First-principles data

* tetragonal Ba$_3$Sc$_2$O$_6$ (space group I4/mmm, tetragonal): DFT-PBEsol conventional cell volume 359.4 Å³, number of formula units Z 2, volume per atom 16.34 Å³
* EuNbO3 (space group Pm-3m): MACE-MPA-0 (machine-learned potential) unit cell volume (Z = 1) 68.03 Å³
* rhombohedral KNaSb$_2$O$_6$ (space group R3, rhombohedral): DFT-r2SCAN volume of the unit cell (hexagonal axes, 30 atoms) 431.4 Å³
* Ti6PtAs2 (space group P-62m): DFT-HSE06 unit-cell volume (Z = 1) 144.7 Å³
* PbZn3Te4 (space group R3m): DFT-PBEsol unit cell volume (hexagonal axes, 24 atoms) 757.4 Å³
* tetragonal AuTlSe$_2$ (space group I$\bar{4}$m2, tetragonal): DFT (LDA) volume of the unit cell 188.5 Å³, number of formula units Z 2, volume per atom 23.56 Å³
* monoclinic Pt$_4$SiGe$_3$ (space group Pm, monoclinic): DFT-PBE cell volume 132.8 Å³, number of formula units Z 1
* c-ZrO$_2$: DFT-PBEsol volume of the conventional unit cell (Z = 4) 129.9 Å³
* CdMg3SSe2Te (space group #38): DFT-r2SCAN unit cell volume 441.4 Å³, number of atoms in the cell 16
* orthorhombic BaSn$_2$S$_5$ (space group Pccn, orthorhombic): MS2 unit cell volume (32 atoms) 833.9 Å³, volume per atom 26.06 Å³
* Ag4In3Sn3 (space group P3m1): DFT-r2SCAN volume of the conventional unit cell (10 atoms) 239.0 Å³
* Hf4Ru2NiGa (space group R-3m): DFT-r2SCAN (remark: doubtful) cell volume V (hexagonal axes, 24 atoms) 407.0 Å³
* monoclinic BiTeSe (space group C2/m, monoclinic): DFT-r2SCAN unit cell volume (12 atoms) 386.8 Å³
* tetragonal Zr$_3$In$_2$Si (space group P4/mmm, tetragonal): DFT-r2SCAN volume of the conventional unit cell (Z = 1) 123.1 Å³
* orthorhombic Ag$_6$Cu$_2$Zn (space group Fmmm, orthorhombic): HSE12s unit-cell volume 585.9 Å³, number of atoms in the cell 36, volume per atom 16.28 Å³
* monoclinic Rb$_2$Cd$_3$SiAs$_4$ (space group Cm, monoclinic): r²SCAN+rVV10 unit-cell volume 550.0 Å³, number of formula units Z 2